| crystal | space group | functional | result |
|---|---|---|---|
| Sr3In2As4 | C2/c | r²SCAN+rVV10 | arsenic 4p band centre (filled states only, valence band top at zero) -2.04 eV |
| BaCu2ZrSe4 | I222 | r²SCAN+rVV10 | selenium 4p band centre (filled states only, valence band top at zero) -3.08 eV |
| WSe6ICl6 | P-1 | r²SCAN+U+rVV10 | chlorine 3p band centre (filled states only, valence band top at zero) -2.79 eV |
| KSr2LaSe4 | P2/m | r²SCAN+rVV10 | selenium 4p band centre (filled states only, valence band top at zero) -1.34 eV |